Calculated properties

BaMnSb [No. 129] | HSEsol (remark: not the ground state) | cell volume V: 176.7 Å³ | number of atoms in the cell: 6
Ir2CuTa [Fm-3m] | PBEsol | cell volume V (16 atoms): 229.4 Å³
SrMg6Ga2 [No. 12] | r2SCAN | cell volume V (18 atoms): 439.7 Å³
L12 ZrRh3 | HSE06 | cell volume V (4 atoms): 59.86 Å³ | volume per atom: 14.96 Å³
Ta5C4N [No. 160] | r2SCAN | cell volume V (hexagonal axes, 30 atoms): 332.4 Å³
MoAl5 [No. 182] | PBEsol | cell volume V (12 atoms): 181.8 Å³ | volume per atom: 15.15 Å³
IrB [No. 109] | HSE06 | cell volume V (Z = 4): 83.63 Å³
fct CoPt | optB88-vdW | cell volume V (Z = 1): 26.98 Å³
TmTe5 [No. 63] | r²SCAN+rVV10 | cell volume V (24 atoms): 848.4 Å³ | volume per atom: 35.35 Å³
InMnF3 [No. 160] | PBEsol | cell volume V (hexagonal axes, Z = 3): 228.3 Å³ | volume per atom: 15.22 Å³
rock-salt TiC [Fm-3m] | PBE | cell volume V: 81.30 Å³ | number of formula units Z: 4
Zr2Ir3Pt3 [No. 99] | r2SCAN | cell volume V (Z = 1): 126.6 Å³ | volume per atom: 15.82 Å³
V12RuSi3 [No. 47] | r2SCAN | cell volume V: 206.6 Å³ | number of atoms in the cell: 16
Hf9Mn4P [No. 194] | PBE | cell volume V (Z = 2): 507.6 Å³
HfCu4Zn [No. 216] | PET-OMat-S (machine-learned potential) | cell volume V: 329.2 Å³ | number of atoms in the cell: 24
Li2YCu2Si2 [No. 186] | r2SCAN | cell volume V: 218.0 Å³ | number of atoms in the cell: 14